Compound & Space group & System & Theory & Remark & Result & lab value \\
\hline
BaMg & Pm-3m & - & r2SCAN meta-GGA & - & direction-averaged CLTE at room temperature 18.61 10⁻⁶/K; Grüneisen γ(300 K) 0.937; heat capacity C$_{p}$ at room temperature 50.96 J/(mol K); standard entropy at 298.15 K 98.68 J/(mol K) & - \\
EuNb6Cl18 & R-3 & - & r2SCAN+rVV10 & - & formation energy relative to the convex hull 33 meV per atom; cohesive energy (E$_{coh}$) 4.43 eV atom⁻¹; Fermi-level density of states 0.47 per eV per atom; Sommerfeld constant without mass enhancement 27.8 mJ/(mol K²); ρ$_{calc}$ 3.52 g/cm3 & - \\
Er5Ni2Te2 & Cmcm & - & r2SCAN meta-GGA & 4f levels left out & formation energy relative to the convex hull 7 meV per atom; Fermi-level density of states 0.78 per eV per atom; Sommerfeld constant without mass enhancement 16.56 mJ/(mol K²); ρ$_{calc}$ 9.27 g/cm3; formation energy E$_{f}$ calculated with spin–orbit coupling (SOC) -0.903 eV atom⁻¹ & - \\
GdNiO2 & P4/mmm & - & PBEsol+DMFT & - & electronic specific heat coefficient 23.528 mJ/(mol K²) & - \\
low-temperature monoclinic bismuth phosphate (BiPO4) & - & - & r2SCAN meta-GGA & - & vibrational contribution to the entropy at 50 K 13.8 J/(mol K); vibrational contribution to the entropy at 100 K 39.0 J/(mol K); vibrational contribution to the entropy at 200 K 85.2 J/(mol K); vibrational contribution to the entropy at 298 K 121.8 J/(mol K); vibrational contribution to the entropy at 600 K 205.2 J/(mol K); vibrational contribution to the entropy at 1000 K 275.4 J/(mol K) & standard entropy 123 J/(mol K) (monoclinic) \\
Au$_{3}$Ga & Imm2 & - & r2SCAN meta-GGA & - & formation energy relative to the convex hull 57 meV per atom; cohesive energy (E$_{coh}$) 3.34 eV atom⁻¹; Fermi-level density of states 0.30 per eV per atom; Sommerfeld constant without mass enhancement 2.84 mJ/(mol K²); ρ$_{calc}$ 15.76 g/cm3; formation energy E$_{f}$ calculated with spin–orbit coupling (SOC) -0.061 eV atom⁻¹ & - \\
Y$_{4}$Ru$_{2}$Pt & R-3m & - & r2SCAN meta-GGA & - & formation energy relative to the convex hull 67 meV per atom; cohesive energy (E$_{coh}$) 5.52 eV atom⁻¹; Fermi-level density of states 0.46 per eV per atom; Sommerfeld constant without mass enhancement 7.49 mJ/(mol K²); ρ$_{calc}$ 7.95 g/cm3; formation energy E$_{f}$ calculated with spin–orbit coupling (SOC) -0.550 eV atom⁻¹ & - \\
K$_{4}$AtO$_{6}$ & R-3c & - & r2SCAN meta-GGA & - & formation energy relative to the convex hull 85 meV per atom; Fermi-level density of states 0.55 per eV per atom; Sommerfeld constant without mass enhancement 14.3 mJ/(mol K²); ρ$_{calc}$ 3.76 g/cm3; formation energy E$_{f}$ calculated with spin–orbit coupling (SOC) -1.019 eV atom⁻¹ & - \\
VZr$_{2}$S$_{6}$ & P-31m & - & PBEsol+DMFT & - & electronic specific heat coefficient 44.703 mJ/(mol K²) & - \\
amorphous Sb54Te46 & - & - & r2SCAN+rVV10 & a learned potential made the glass & vibrational entropy S$_{vib}$ at room temperature 6.04 k_B per atom; zero-point energy (ZPE) 17.0 meV per atom & - \\
Hf$_{4}$V$_{2}$Al$_{3}$C$_{3}$ & C2/c & - & r2SCAN meta-GGA & - & formation energy relative to the convex hull 80 meV per atom; cohesive energy (E$_{coh}$) 6.38 eV atom⁻¹; Fermi-level density of states 0.34 per eV per atom; Sommerfeld constant without mass enhancement 9.7 mJ/(mol K²); ρ$_{calc}$ 8.75 g/cm3; formation energy E$_{f}$ calculated with spin–orbit coupling (SOC) -0.678 eV atom⁻¹ & - \\
Fe$_{2}$ZnSi & P4/mmm & uniaxial [001] strain of +1.5% & PBEsol+DMFT & - & electronic specific heat coefficient 27.796 mJ/(mol K²) & - \\
ZrWO4 & I41/amd & - & r2SCAN+U & - & vibrational contribution to the entropy at 50 K 4.2 J/(mol K); vibrational contribution to the entropy at 100 K 21.0 J/(mol K); vibrational contribution to the entropy at 200 K 63.6 J/(mol K); vibrational contribution to the entropy at 298 K 102.6 J/(mol K); vibrational contribution to the entropy at 600 K 191.4 J/(mol K); vibrational contribution to the entropy at 1000 K 264.0 J/(mol K) & - \\
Hf$_{4}$NiZn & Cmmm & - & PBEsol+DMFT & - & electronic specific heat coefficient 7.560 mJ/(mol K²) & - \\
RaCe$_{2}$EuO$_{6}$ & Pmc2$_{1}$ & - & r2SCAN meta-GGA & - & formation energy relative to the convex hull 47 meV per atom; cohesive energy (E$_{coh}$) 6.26 eV atom⁻¹; Fermi-level density of states 1.09 per eV per atom; Sommerfeld constant without mass enhancement 25.7 mJ/(mol K²); ρ$_{calc}$ 7.51 g/cm3; formation energy E$_{f}$ calculated with spin–orbit coupling (SOC) -3.401 eV atom⁻¹ & - \\
VB2 & R-3m & - & PBEsol+DMFT & - & electronic specific heat coefficient 1.161 mJ/(mol K²) & VB2 (P6/mmm): Sommerfeld coefficient 4.74 mJ/(mol K²) \\
Ag$_{5}$Au$_{4}$Al$_{2}$ & P2/m & - & r2SCAN meta-GGA & - & formation energy relative to the convex hull 42 meV per atom; cohesive energy (E$_{coh}$) 3.35 eV atom⁻¹; Fermi-level density of states 0.25 per eV per atom; Sommerfeld constant without mass enhancement 6.6 mJ/(mol K²); ρ$_{calc}$ 12.04 g/cm3; formation energy E$_{f}$ calculated with spin–orbit coupling (SOC) -0.159 eV atom⁻¹ & - \\
Ta4Cr2C3P3 & C2/c & - & r2SCAN meta-GGA & - & formation energy relative to the convex hull 74 meV per atom; cohesive energy (E$_{coh}$) 6.61 eV atom⁻¹; Fermi-level density of states 0.32 per eV per atom; Sommerfeld constant without mass enhancement 9.1 mJ/(mol K²); ρ$_{calc}$ 10.34 g/cm3; formation energy E$_{f}$ calculated with spin–orbit coupling (SOC) -0.628 eV atom⁻¹ & - \\
La4Co4Ga & C2/m & - & r2SCAN meta-GGA & - & formation energy relative to the convex hull 87 meV per atom; cohesive energy (E$_{coh}$) 4.28 eV atom⁻¹; Fermi-level density of states 0.72 per eV per atom; Sommerfeld constant without mass enhancement 15.39 mJ/(mol K²); ρ$_{calc}$ 7.18 g/cm3 & - \\
Li2CrUS4 & P2/m & - & r2SCAN meta-GGA & - & formation energy relative to the convex hull 62 meV per atom; cohesive energy (E$_{coh}$) 4.47 eV atom⁻¹; Fermi-level density of states 0.24 per eV per atom; Sommerfeld constant without mass enhancement 4.48 mJ/(mol K²); ρ$_{calc}$ 4.78 g/cm3; formation energy E$_{f}$ calculated with spin–orbit coupling (SOC) -1.476 eV atom⁻¹ & - \\
Sr$_{3}$Zn$_{2}$In & Cmmm & - & r2SCAN meta-GGA & - & formation energy relative to the convex hull 48 meV per atom; cohesive energy (E$_{coh}$) 2.08 eV atom⁻¹; Fermi-level density of states 0.65 per eV per atom; Sommerfeld constant without mass enhancement 9.12 mJ/(mol K²); ρ$_{calc}$ 4.56 g/cm3 & - \\
CoIrZnAl & F-43m & - & r2SCAN meta-GGA & - & formation energy relative to the convex hull 75 meV per atom; cohesive energy (E$_{coh}$) 4.70 eV atom⁻¹; Fermi-level density of states 0.23 per eV per atom; Sommerfeld constant without mass enhancement 2.16 mJ/(mol K²); ρ$_{calc}$ 11.15 g/cm3; formation energy E$_{f}$ calculated with spin–orbit coupling (SOC) -0.462 eV atom⁻¹ & - \\
half-Heusler MgNiSb & - & - & r2SCAN meta-GGA & - & C$_{v}$(50 K) 18.0 J/(mol K); C$_{v}$(100 K) 45.0 J/(mol K); C$_{v}$(200 K) 64.8 J/(mol K); C$_{v}$(298 K) 69.9 J/(mol K); C$_{v}$(600 K) 73.5 J/(mol K); C$_{v}$(1000 K) 74.4 J/(mol K) & - \\
Eu$_{4}$As$_{2}$O & I4/mmm & - & r2SCAN+rVV10 & - & formation energy relative to the convex hull 3 meV per atom; cohesive energy (E$_{coh}$) 4.55 eV atom⁻¹; Fermi-level density of states 0.09 per eV per atom; Sommerfeld constant without mass enhancement 1.47 mJ/(mol K²); ρ$_{calc}$ 7.32 g/cm3 & - \\
AgAl$_{2}$Te$_{4}$ & P-42m & - & r2SCAN+rVV10 & - & formation energy relative to the convex hull 49 meV per atom; cohesive energy (E$_{coh}$) 3.32 eV atom⁻¹; Fermi-level density of states 0.45 per eV per atom; Sommerfeld constant without mass enhancement 7.42 mJ/(mol K²); ρ$_{calc}$ 5.12 g/cm3; formation energy E$_{f}$ calculated with spin–orbit coupling (SOC) -0.364 eV atom⁻¹ & - \\
La$_{2}$Ru$_{3}$Ge$_{5}$ & Ibam & - & r2SCAN meta-GGA & - & formation energy relative to the convex hull 14 meV per atom; cohesive energy (E$_{coh}$) 5.30 eV atom⁻¹; Fermi-level density of states 0.18 per eV per atom; Sommerfeld constant without mass enhancement 4.2 mJ/(mol K²); ρ$_{calc}$ 8.40 g/cm3 & - \\
Cs$_{2}$HgPb & Cmcm & - & r2SCAN meta-GGA & - & vibrational contribution to the entropy at 50 K 90.0 J/(mol K); vibrational contribution to the entropy at 100 K 152.4 J/(mol K); vibrational contribution to the entropy at 200 K 219.6 J/(mol K); vibrational contribution to the entropy at 298 K 258.8 J/(mol K); vibrational contribution to the entropy at 600 K 328.4 J/(mol K); vibrational contribution to the entropy at 1000 K 379.2 J/(mol K) & - \\
MnHf(SO$_{4}$)$_{3}$ & R3c & - & r2SCAN+U & - & C$_{v}$(50 K) 68 J/(mol K); C$_{v}$(100 K) 136 J/(mol K); C$_{v}$(200 K) 219 J/(mol K); C$_{v}$(298 K) 274 J/(mol K); C$_{v}$(600 K) 360 J/(mol K); C$_{v}$(1000 K) 398 J/(mol K) & - \\
CaGeSe$_{2}$ & Pm & - & r2SCAN+rVV10, quasi-harmonic to first order, at constant pressure, with the electrons' part, if any & - & heat capacity at constant pressure at room temperature (r2SCAN) 96.8 J/(mol K) & - \\
La$_{2}$NiSnO$_{6}$ & P2$_{1}$/c & - & r2SCAN+U & - & C$_{v}$(50 K) 36 J/(mol K); C$_{v}$(100 K) 93 J/(mol K); C$_{v}$(200 K) 168 J/(mol K); C$_{v}$(298 K) 204 J/(mol K); C$_{v}$(600 K) 236 J/(mol K); C$_{v}$(1000 K) 244 J/(mol K) & - \\
Pd$_{3}$PtZn$_{4}$ & Pmmm & - & r2SCAN meta-GGA & - & formation energy relative to the convex hull 15 meV per atom; cohesive energy (E$_{coh}$) 3.58 eV atom⁻¹; Fermi-level density of states 0.28 per eV per atom; Sommerfeld constant without mass enhancement 5.28 mJ/(mol K²); ρ$_{calc}$ 11.52 g/cm3; formation energy E$_{f}$ calculated with spin–orbit coupling (SOC) -0.585 eV atom⁻¹ & - \\
TiTa$_{2}$O$_{6}$ & P4$_{2}$/mnm & - & r2SCAN+U & - & C$_{v}$(50 K) 25.2 J/(mol K); C$_{v}$(100 K) 68.4 J/(mol K); C$_{v}$(200 K) 136.8 J/(mol K); C$_{v}$(298 K) 172.8 J/(mol K); C$_{v}$(600 K) 208.8 J/(mol K); C$_{v}$(1000 K) 218.7 J/(mol K) & - \\